Computed values

LaMg6In4 (P-6m2) was studied in r2SCAN, where its energy above the convex hull equals 41 meV atom⁻¹, its crystal binding energy relative to isolated atoms equals 2.40 eV per atom, its density of states at the Fermi level equals 0.34 per eV per atom, its unenhanced Sommerfeld coefficient γ equals 8.7 mJ/(mol K²) and its ρ equals 4.56 g/cc.

Within PBEsol+DMFT, a (0001)-oriented slab of HfSi2 (t ≈ 11 Å, outermost Hf atoms replaced with V) is found to have a γ of 8.064 mJ/(mol K²).

Within r2SCAN+rVV10, Sc3In2Te6 (C2/m, monoclinic) is found to have an energy above the convex hull of 42 meV atom⁻¹, a crystal binding energy relative to isolated atoms of 4.06 eV per atom, a density of states at the Fermi level of 0.29 per eV per atom, an unenhanced Sommerfeld coefficient γ of 7.7 mJ/(mol K²), a ρ of 5.54 g/cc and a heat of formation with spin-orbit effects included of -1.054 eV per atom.

Within PBEsol+DMFT, Li2LaRuO6 (Fm-3m, cubic) is found to have a γ of 15.13 mJ/(mol K²).

Within PBEsol+DMFT, ScIrFeGa (F-43m) is found to have a γ of 36.452 mJ/(mol K²).

V2MnNi9 (P4/mmm, tetragonal) was studied in r2SCAN, where its energy above the convex hull equals 21 meV atom⁻¹, its crystal binding energy relative to isolated atoms equals 4.73 eV per atom, its density of states at the Fermi level equals 0.36 per eV per atom, its unenhanced Sommerfeld coefficient γ equals 10.2 mJ/(mol K²) and its ρ equals 8.63 g/cc.

Within a learned potential, harmonic, at constant volume, without any electrons' part, on a structure that the potential relaxed and DFT didn't, YF3 (P-3c1, trigonal) is found to have a constant-volume heat capacity C_V at 298 K (MLIP, harmonic approximation) of 84.4 J/(mol K). In experiments on YF3 (Pnma), the heat capacity is 86.9 J/(mol K) (298 K).

Within r2SCAN, Cu2Sn3 (R-3c, rhombohedral) is found to have an energy above the convex hull of 105 meV atom⁻¹, a crystal binding energy relative to isolated atoms of 3.41 eV per atom, a density of states at the Fermi level of 0.39 per eV per atom, an unenhanced Sommerfeld coefficient γ of 4.60 mJ/(mol K²), a ρ of 7.63 g/cc and a heat of formation with spin-orbit effects included of 0.108 eV per atom.

AgCo2AlTe4 (I-42m, tetragonal) was studied in PBEsol+DMFT (remark: not the ground state), where its γ equals 43.816 mJ/(mol K²).

Within PBEsol+DMFT, the (110) surface of VCo8 (I4/mmm) (5.2 Å film) is found to have a γ of 140.85 mJ/(mol K²).

Within r2SCAN, Mg3HfPd4 (P4/mmm, tetragonal) is found to have an energy above the convex hull of 17 meV atom⁻¹, a crystal binding energy relative to isolated atoms of 4.19 eV per atom, a density of states at the Fermi level of 0.47 per eV per atom, an unenhanced Sommerfeld coefficient γ of 8.80 mJ/(mol K²), a ρ of 8.50 g/cc and a heat of formation with spin-orbit effects included of -0.701 eV per atom.

K3Ce2PaTe6 (C2/m, monoclinic) was studied in r2SCAN+rVV10, where its energy above the convex hull equals 13 meV atom⁻¹, its crystal binding energy relative to isolated atoms equals 4.26 eV per atom, its density of states at the Fermi level equals 0.64 per eV per atom, its unenhanced Sommerfeld coefficient γ equals 18.0 mJ/(mol K²), its ρ equals 5.16 g/cc and its heat of formation with spin-orbit effects included equals -1.475 eV per atom.

Within r2SCAN+rVV10, EuPo (Fm-3m, cubic) is found to have an energy above the convex hull of 0.0 meV atom⁻¹, a crystal binding energy relative to isolated atoms of 4.10 eV per atom, a density of states at the Fermi level of 0.13 per eV per atom, an unenhanced Sommerfeld coefficient γ of 0.62 mJ/(mol K²), a ρ of 8.08 g/cc and a heat of formation with spin-orbit effects included of -1.569 eV per atom.

Sc6NiIn2 (P-62m, hexagonal) was studied in r2SCAN, where its energy above the convex hull equals 11 meV atom⁻¹, its crystal binding energy relative to isolated atoms equals 4.17 eV per atom, its density of states at the Fermi level equals 0.67 per eV per atom, its unenhanced Sommerfeld coefficient γ equals 14.22 mJ/(mol K²) and its ρ equals 4.64 g/cc.

Within PBEsol, rock-salt CaSe is found to have a direction-averaged CLTE at 300 K of 14.70 10⁻⁶/K, a mean Gruneisen parameter ⟨γ⟩ (300 K) of 1.474, a heat capacity at constant pressure (300 K) of 48.48 J/(mol K) and an entropy at 298.15 K of 69.60 J/(mol K). Measurements on CaSe (Fm-3m) find a heat capacity of 11.5 cal/(mol K) (298.15 K) and a standard entropy of 67 J/(mol K) (single crystal, 298 K).

PtPd2 (I4/mmm, tetragonal) was studied in r2SCAN, where its lowest ω_opt(Γ) (< 0 if imaginary) equals 111.8 1/cm, its direction-averaged CLTE at 300 K equals 10.77 10⁻⁶/K, its mean Gruneisen parameter ⟨γ⟩ (300 K) equals 2.498, its heat capacity at constant pressure (300 K) equals 77.40 J/(mol K) and its entropy at 298.15 K equals 116.70 J/(mol K).

Within PBEsol+DMFT, CoPb2 (I4/mcm, tetragonal) is found to have a γ of 8.694 mJ/(mol K²).

Ba2Cu2SbAs (P-6m2, hexagonal) was studied in r2SCAN+rVV10, where its energy above the convex hull equals 17 meV atom⁻¹, its crystal binding energy relative to isolated atoms equals 3.95 eV per atom, its density of states at the Fermi level equals 0.11 per eV per atom, its unenhanced Sommerfeld coefficient γ equals 1.62 mJ/(mol K²), its ρ equals 6.19 g/cc and its heat of formation with spin-orbit effects included equals -0.859 eV per atom.

K2NiF4-type K2MgF4 was studied in r2SCAN, where its C_v(50 K) equals 31.5 J/(mol K), its C_v(100 K) equals 84.0 J/(mol K), its C_v(200 K) equals 135.1 J/(mol K), its C_v(298 K) equals 153.3 J/(mol K), its C_v(600 K) equals 168.7 J/(mol K) and its C_v(1000 K) equals 172.2 J/(mol K).

Within r2SCAN+rVV10, Cs2Mn3S4 (Ibam, orthorhombic) is found to have a C_v(50 K) of 77.4 J/(mol K), a C_v(100 K) of 139.5 J/(mol K), a C_v(200 K) of 192.6 J/(mol K), a C_v(298 K) of 208.8 J/(mol K), a C_v(600 K) of 220.5 J/(mol K) and a C_v(1000 K) of 223.2 J/(mol K).

Within PBEsol+DMFT, 1T-VTe2 (P-3m1) (+1% uniaxial strain along [0001]) is found to have a γ of 15.339 mJ/(mol K²).

Within PET-OMAD-S (machine-learned potential), Hf2NbAlC4 (Pmmm, orthorhombic) is found to have a lowest ω_opt(Γ) (< 0 if imaginary) of 104.1 1/cm, a direction-averaged CLTE at 300 K of 7.737 10⁻⁶/K, a mean Gruneisen parameter ⟨γ⟩ (300 K) of 1.982, a heat capacity at constant pressure (300 K) of 153.04 J/(mol K) and an entropy at 298.15 K of 152.96 J/(mol K).

Within r2SCAN, Ni4GaSb12 (Im-3, cubic) is found to have an energy above the convex hull of 83 meV atom⁻¹, a crystal binding energy relative to isolated atoms of 3.14 eV per atom, a density of states at the Fermi level of 0.55 per eV per atom, an unenhanced Sommerfeld coefficient γ of 21.9 mJ/(mol K²), a ρ of 7.47 g/cc and a heat of formation with spin-orbit effects included of -0.077 eV per atom.

KLaO2 (R-3m, rhombohedral) was studied in r2SCAN, where its vibrational entropy S_vib at T = 50 K equals 10.4 J/(mol K), its vibrational entropy S_vib at T = 100 K equals 35.6 J/(mol K), its vibrational entropy S_vib at T = 200 K equals 82.0 J/(mol K), its vibrational entropy S_vib at T = 298 K equals 116.0 J/(mol K), its vibrational entropy S_vib at T = 600 K equals 182.0 J/(mol K) and its vibrational entropy S_vib at T = 1000 K equals 232.0 J/(mol K).

VCu2Au3 (P4/mmm, tetragonal) was studied in r2SCAN, where its energy above the convex hull equals 22 meV atom⁻¹, its crystal binding energy relative to isolated atoms equals 3.87 eV per atom, its density of states at the Fermi level equals 0.36 per eV per atom, its unenhanced Sommerfeld coefficient γ equals 5.16 mJ/(mol K²), its ρ equals 14.13 g/cc and its heat of formation with spin-orbit effects included equals -0.102 eV per atom.

Nb2Mn3Sn (P6_3/mmc, hexagonal) was studied in r2SCAN, where its energy above the convex hull equals 38 meV atom⁻¹, its crystal binding energy relative to isolated atoms equals 4.38 eV per atom, its density of states at the Fermi level equals 0.69 per eV per atom, its unenhanced Sommerfeld coefficient γ equals 9.72 mJ/(mol K²), its ρ equals 8.01 g/cc and its heat of formation with spin-orbit effects included equals -0.081 eV per atom.

Within r2SCAN+rVV10, Ba2TeBr2F (Ibam, orthorhombic) is found to have an energy above the convex hull of 64 meV atom⁻¹, a crystal binding energy relative to isolated atoms of 4.47 eV per atom, a density of states at the Fermi level of 0.17 per eV per atom, an unenhanced Sommerfeld coefficient γ of 2.40 mJ/(mol K²), a ρ of 4.94 g/cc and a heat of formation with spin-orbit effects included of -2.671 eV per atom.

The (110) facet of TaFe4Al3 (P4/mmm, tetragonal) (slab thickness = 6.2 Å) was studied in PBEsol+DMFT, where its γ equals 129.44 mJ/(mol K²).

Ni3Al with Au substituted for 2 of the 15 Ni atoms and In for 1 of the 5 Al atoms was studied in r2SCAN (remark: it fails the test of stability), where its relative volume of formation equals -8.03 %, its formation energy (E_form) equals -0.3026 eV/atom and its energy relative to the lowest-energy decomposition products equals 0.0646 eV/atom.

Ca8Pd3Au2 (Cmmm, orthorhombic) was studied in r2SCAN, where its energy above the convex hull equals 51 meV atom⁻¹, its crystal binding energy relative to isolated atoms equals 3.36 eV per atom, its density of states at the Fermi level equals 0.39 per eV per atom, its unenhanced Sommerfeld coefficient γ equals 12.0 mJ/(mol K²), its ρ equals 4.81 g/cc and its heat of formation with spin-orbit effects included equals -0.608 eV per atom.

Within r2SCAN, VRu2Ir (Ama2, orthorhombic) is found to have an energy above the convex hull of 26 meV atom⁻¹, a crystal binding energy relative to isolated atoms of 6.39 eV per atom, a density of states at the Fermi level of 0.93 per eV per atom, an unenhanced Sommerfeld coefficient γ of 8.76 mJ/(mol K²), a ρ of 13.63 g/cc and a heat of formation with spin-orbit effects included of -0.292 eV per atom.

Cs3Np3SnSe8 (R-3m, rhombohedral) was studied in r2SCAN+rVV10, where its energy above the convex hull equals 32 meV atom⁻¹, its crystal binding energy relative to isolated atoms equals 4.33 eV per atom, its density of states at the Fermi level equals 0.31 per eV per atom, its unenhanced Sommerfeld coefficient γ equals 11.1 mJ/(mol K²), its ρ equals 5.90 g/cc and its heat of formation with spin-orbit effects included equals -1.490 eV per atom.